crystal  space group  functional  N(E_F) [per eV per atom]
HfNbSi  Pnma, #62  DFT (r2SCAN)  0.51